Formula  Theory  Surface energy [J/m²]
α-sodium tetrathiophosphate(110) surface  r²SCAN+rVV10  0.45